DFT results

[phonons alone in r2SCAN, at 300 K] Hf3TiSn2B4 in P3m1: r2SCAN electron mean free path at 300 K = 19.7 nm